Q: What does AM05 give for SrCd$_{2}$Sb$_{2}$ (strontium cadmium antimonide) in C2/m?
A: The conventional cell volume (10 atoms) is 294.6 Å³.

Task: estimate the r²SCAN+SOC result for CaLuSe2 in R-3m.
Answer: volume of the unit cell (hexagonal axes, 12 atoms) 284.1 Å³

Task: estimate the r²SCAN+rVV10 result for H2 Pb1 S2 in P-3m1.
Answer: volume of the conventional unit cell (5 atoms) 103.8 Å³ and volume per atom 20.75 Å³

Q: What does GGA-PBEsol give for TiCrAs (titanium chromium arsenide) in P-62m?
A: The unit cell volume (9 atoms) is 122.5 Å³ and the volume per atom is 13.61 Å³.

Task: estimate the GGA-PBEsol result for Al8 O8 Se3 Te1 in C2/m.
Answer: unit cell volume (40 atoms) 613.5 Å³

Q: What does rigid-ion Morse (force field) give for TiO$_{2}$ (titanium oxide) in P6$_{2}$22?
A: The unit-cell volume (Z = 3) is 172.7 Å³ and the volume per atom is 19.19 Å³.

Task: estimate the r²SCAN result for perovskite SrFeO$_{3}$.
Answer: volume of the unit cell 56.35 Å³ and number of atoms in the cell 5

Task: estimate the GGA-PBE result for Li2PbGeS4 in C2/m.
Answer: unit cell volume 334.1 Å³ and number of atoms in the cell 16

Task: estimate the revTPSS result for MnAl3 in I4/mmm.
Answer: unit cell volume 110.6 Å³ and number of formula units Z 2

Task: estimate the r²SCAN result for Pt2Si in P-62m.
Answer: unit-cell volume 131.1 Å³ and number of formula units Z 3

Task: estimate the PET-OMat-S (machine-learned potential) result for Zr4HfVN6 in C2/m.
Answer: conventional cell volume (24 atoms) 313.9 Å³

Q: What does r²SCAN give for ZnSb$_{2}$ (zinc antimonide) in Immm?
A: The unit cell volume (12 atoms) is 296.5 Å³.